Simulation summary

At the r2SCAN+U level, CoFO$_2$Sr (#74) shows a volume of the conventional unit cell (Z = 4) of 238.8 Å³ and a volume per atom of 11.94 Å³. At the DFT (PBE) level, neodymium iron germanide (Nd$_3$Fe$_{20}$Ge$_6$) (#225) shows a volume of the conventional unit cell of 1710 Å³ and a number of formula units Z of 4. At the DFT-LDA level, BaO$_6$SrWZn (#216) shows a unit cell volume of 500.5 Å³ and a number of formula units Z of 4. According to PET-OMat-S (machine-learned potential), 18H-CSi has a unit cell volume of 377.6 Å³, a number of formula units Z of 18 and a volume per atom of 10.49 Å³. At the r2SCAN+U level, cerium tantalum oxide (Ce$_6$TaO$_{12}$) (#148) shows a unit cell volume (hexagonal axes, Z = 3) of 870.4 Å³ and a volume per atom of 15.27 Å³. According to r2SCANh, strontium hafnium titanium oxide (Sr$_2$HfTiO$_6$) (#12) has a cell volume V (20 atoms) of 254.2 Å³. According to r2SCAN meta-GGA, Nb$_2$Ir$_3$Co$_3$ intermetallic (#38) has a cell volume (Z = 2) of 220.5 Å³ and a volume per atom of 13.78 Å³. According to DFT (PBEsol), Ge$_2$Si (#44) has a unit cell volume of 263.2 Å³ and a number of atoms in the cell of 12. According to r2SCANh, rubidium gold gallium sulfide (RbAu$_3$Ga$_4$S$_8$) (#55) has a conventional cell volume (32 atoms) of 796.5 Å³. At the MACE-MPA-0 (machine-learned potential) level, LaPdAg$_2$In$_4$ intermetallic (#166) shows a cell volume V (hexagonal axes, 24 atoms) of 552.4 Å³ and a volume per atom of 23.02 Å³. At the PET-OMAD-S (machine-learned potential) level, P$_2$SbSn$_4$ (#166) shows a unit-cell volume (hexagonal axes) of 512.1 Å³ and a number of formula units Z of 3. According to DFT (PBEsol), SnPt3Te8 (P-3m1) has a cell volume V of 306.4 Å³, a number of formula units Z of 1 and a volume per atom of 25.53 Å³. According to DFT-LDA, FO$_2$PbSb (#11) has a unit cell volume of 163.3 Å³, a number of formula units Z of 2 and a volume per atom of 16.33 Å³. At the SevenNet-l3i5 (machine-learned potential) level, LaSc2Zn (P4/mmm) shows a cell volume of 98.78 Å³ and a number of formula units Z of 1. At the MACE-MPA-0 (machine-learned potential) level, Bi$_3$CuSe$_7$Si (#173) shows a volume of the conventional unit cell (Z = 2) of 659.1 Å³. According to r2SCAN meta-GGA, Mg$_9$In$_2$Al intermetallic (#123) has a cell volume V (Z = 1) of 260.4 Å³. At the DFT-LDA level, copper silicide (Cu$_2$Si) (#225) shows a volume of the unit cell (Z = 4) of 158.8 Å³. According to r2SCAN meta-GGA, BaPo$_2$Ra (#227) has a unit cell volume (Z = 16) of 3117 Å³. At the r2SCAN meta-GGA level, ZrIn3 (Pm-3m) shows a conventional cell volume (Z = 1) of 89.64 Å³. According to MACE-MPA-0 (machine-learned potential), K2Si4O9 (P-1) has a unit cell volume of 505.1 Å³ and a number of atoms in the cell of 30. According to r2SCAN meta-GGA, magnesium nickel silicide (MgNi$_3$Si$_2$) (#74) has a volume of the conventional unit cell (24 atoms) of 308.9 Å³. According to r2SCAN+rVV10, potassium bismuth oxide (K$_3$BiO) (#12) has a unit cell volume of 2084 Å³ and a number of formula units Z of 12. At the MACE-MPA-0 (machine-learned potential) level, hafnium tantalum oxide (HfTa$_2$O$_6$) (#164) (remark: doubtful: it relaxed to a cell whose proportions differ from the given one's by over 8%) shows a unit cell volume of 95.24 Å³ and a number of formula units Z of 1. According to PET-OMat-S (machine-learned potential), titanium molybdenum silicide (TiMoSi$_4$) (#22) has a conventional cell volume of 331.5 Å³ and a number of atoms in the cell of 24. According to DFT (PBEsol), CIY (#12) has a volume of the conventional unit cell (12 atoms) of 290.4 Å³ and a volume per atom of 24.20 Å³. At the r2SCAN+rVV10 level, K3 Rb1 Te6 Th2 (C2/m) shows a volume of the unit cell of 948.0 Å³, a number of formula units Z of 2 and a volume per atom of 39.50 Å³. At the DFT (PBEsol) level, Mg$_3$VRh$_4$ intermetallic (#166) shows a cell volume V (hexagonal axes) of 339.7 Å³, a number of formula units Z of 3 and a volume per atom of 14.16 Å³. According to r2SCAN meta-GGA, Nb2Al3 (Fdd2) has a unit cell volume (40 atoms) of 650.3 Å³. According to DFT (PBEsol), BaCuAg$_2$In intermetallic (#107) has a cell volume of 234.2 Å³ and a number of formula units Z of 2. According to PET-MAD-S 1.6 (machine-learned potential), AuCu3-type In$_3$Y (#221) has a unit-cell volume of 98.15 Å³ and a number of atoms in the cell of 4. According to PET-OMat-S (machine-learned potential), LaZn$_2$ intermetallic (#74) has a cell volume V (12 atoms) of 270.5 Å³. At the r2SCAN meta-GGA level, ScV$_2$MoC$_3$H (#160) shows a cell volume (hexagonal axes, 24 atoms) of 238.1 Å³.